Calculated properties

formula	symmetry	method	remark	result
CdCo7O8	P3m1, trigonal	PBEsol	not the ground state	magnetic moment 19.17 μB per formula unit
NiAs-type NiBi	P63/mmc	PBE	-	total magnetic moment per formula unit 0.00 μB
U2TiSe6	C2/m, monoclinic	r2SCAN+rVV10	-	total magnetic moment per formula unit 0.00 μB
tavorite-type basic ferric sulfate	-	r2SCAN+U+rVV10	-	net magnetic moment 0.00 μB/formula unit
LBO (lithium triborate)	-	r2SCAN+rVV10	-	net magnetic moment 0.00 μB per formula unit
Fe3Al	Fm-3m	TPSS	-	net magnetisation per formula unit 5.97 μB
Mn2Pd7Sn3	I4/mmm, tetragonal	r²SCAN	-	magnetic moment 9.06 μB/formula unit
Cu2Se3	Cmc21	r2SCAN+rVV10	-	net magnetic moment 0.00 μB per formula unit
Cu2GaMnSe4	Aem2, orthorhombic	SOGGA11	not the ground state	total magnetic moment per formula unit 4.16 μB
Ga7Al7O18	R32, rhombohedral	r2SCAN+rVV10	-	total magnetic moment 0.00 μB per formula unit
Ba3HfMn2O9	P3m1, trigonal	HSE06	-	magnetic moment 0.00 μB per formula unit
CsRuPt3P2	P4/nmm, tetragonal	r²SCAN	-	total spin moment 0.00 μB per formula unit
Ce2CuO4	I4/mmm, tetragonal	PBEsol	another spin order may be lower	net moment 1.35 μB/formula unit
FeCoPtRh	Pmmm, orthorhombic	PBEsol	another spin order may be lower	total spin moment 5.24 μB per formula unit
natalyite (NaVSi2O6)	-	PBEsol	-	total magnetic moment per formula unit 2.0 μB
ScB4	P4/mbm, tetragonal	r²SCAN	-	net moment per formula unit 0.00 μB
SnIr2O7	C2221, orthorhombic	r2SCAN+rVV10	the magnetic order is undecided	magnetic moment 0.68 μB per formula unit
CsGeI3	R3m	r²SCAN	-	magnetic moment per formula unit 0.00 μB
YTa3O9	P21/m, monoclinic	r²SCAN	-	magnetic moment 0.00 μB/formula unit
ilmenite nickel titanate	-	PBE	-	magnetic moment per formula unit 0.00 μB
BaTaO2N	Pmc21	r2SCAN+rVV10	-	magnetic moment 0.00 μB/formula unit
RbTlS	P63/mmc, hexagonal	HSEsol	-	magnetic moment 0.00 μB per formula unit
RhCoNi2Al4	Amm2, orthorhombic	HSE06	another spin order may be lower	net magnetic moment 1.35 μB per formula unit
TaNbO4	C2/m, monoclinic	r²SCAN	-	total magnetic moment 0.00 μB/formula unit